Computed values

| Compound | Symmetry | Method | Remark | Second-order non-linear optical coefficient d33 [pm/V] | Second-order non-linear optical coefficient d11 [pm/V] | Second-order non-linear optical coefficient d13 [pm/V] | Second-order non-linear optical coefficient d31 [pm/V] | Second-order non-linear optical coefficient d32 [pm/V] | Second-order non-linear optical coefficient d12 [pm/V] |
|---|---|---|---|---|---|---|---|---|---|
| Li2In2SiS6 | Cc, No. 9 | DFT (r2SCAN) | signs depend on the cell's orientation | -6.88 | 6.08 | -4.39 | 2.37 | 2.14 | -1.29 |